Computed values

Ge3 Sm2 Zn6 (#189), (0001) face, Zn₃Ge₃-terminated, with Sm₂Zn₃ beneath / DFT-r2SCAN / work function 5.0 eV
In1 La1 Pt4 (#216), (111) face, terminated by a half-occupied layer of In, with Pt beneath / DFT-r2SCAN / work function 3.9 eV
Ta2NbRu2Cu (P4mm), (110) surface, 4.3 Å film / r2SCAN+SOC / work function 4.4 eV
Ag1 Cu1 Sr1 (#187), (112̄0) face, t_film = 6.7 Å / DFT-r2SCAN / work function 3.2 eV
β-TiFeH (Pmma), (101) surface, ending in Fe over Ti2H / DFT-r2SCAN / work function 4.0 eV
Al1 Ni2 Ti1 (#225), (111) face, terminated by a half-occupied layer of Ni, with Ti beneath / DFT-r2SCAN / work function 3.9 eV
B1 Ge2 Mn6 (#189), (112̄0) face, terminated by 2 Mn, with Ge₂B beneath / DFT-r2SCAN / work function 4.1 eV
Ti4GeSi7 (I212121), (011) surface, ending in TiSi2 over TiSi2 and TiGeSi / DFT-r2SCAN / work function 4.1 eV
B2 Ir5 Mg2 Ti1 (#127), (110) face, terminated by a half-occupied layer of Ti, with MgIr₂ beneath / DFT-r2SCAN / work function 3.2 eV
Ga1 P2 Te4 Zr4 (#10), (001) face / DFT-r2SCAN / work function 4.2 eV
Cu1 Nb2, (001)-oriented film, thickness ~9 Å, Cr replacing the outermost Nb atoms / DFT (LDA) / work function 4.1 eV
C1 Hf5 N4 (#166), (101̄1) face, terminated by a half-occupied layer of Hf, with N, Hf, N, Hf and C beneath / DFT-r2SCAN / work function 3.7 eV
Cd1 Cu2 S2 Sn1 Te2 (#42), (010) face, CdSnS₂-terminated, with Cu₂Te₂ beneath / r2SCAN+rVV10 / work function 5.0 eV
La1 O1 Se2 Te1 (#129), (100) face, t_film = 8.2 Å / DFT-PBEsol / work function 4.6 eV
Al3 Au2 Hf1 Ir1 Zr2 (#38), (010) face, Zr-terminated, with Au beneath / DFT-r2SCAN / work function 3.5 eV
Er1 Ge1 Li1 (#189), (101̄0) face, Li-terminated, with Ge beneath / DFT-r2SCAN / work function 3.3 eV